NiCoRh₄La₂B₂ [I4/mmm]; v2-sregTM (remark: another spin order may be lower); total spin moment per formula unit 0.63 μB
KGeSiH [P2₁/m]; r²SCAN; total spin moment per formula unit 0.00 μB
PBrCl₂ [P1̄]; r²SCAN+D4; total spin moment per formula unit 0.00 μB
Ge₃SiO₄Se₄ [P4̄]; r²SCAN; total spin moment per formula unit 0.00 μB
Pd₂RbBr₅ [C2/c]; r²SCAN+rVV10; total spin moment per formula unit 0.00 μB
Ga2Al3SeI9 [R-3]; r²SCAN; total spin moment per formula unit 0.00 μB
Cu₇Nb [Fm3̄m]; LDA; total spin moment per formula unit 0.88 μB
Li4PdH2F2 [I4/mmm]; r²SCAN; total spin moment per formula unit 0.00 μB
GaCrCu₂O₄ [C2/m]; PBEsol; total spin moment per formula unit 0.00 μB
pyroxene-type GaBiO₃; r²SCAN; total spin moment per formula unit 0.00 μB
Ca2Ti3O8 [C2/m]; r²SCAN; total spin moment per formula unit 0.00 μB
In₂Fe₂Ba₄O₉ [Fmmm]; r²SCAN; total spin moment per formula unit 0.00 μB
Rb2CoS2 [Ibam]; r²SCAN+rVV10; total spin moment per formula unit 0.00 μB
RuCo [R-3m]; SCAN (remark: not the ground state; doubtful); total spin moment per formula unit 2.30 μB
wurtzite-stannite SnHgAg₂Se₄; PBEsol; total spin moment per formula unit 0.00 μB
orthorhombic Sr₂Ge; HSE06; total spin moment per formula unit 0.00 μB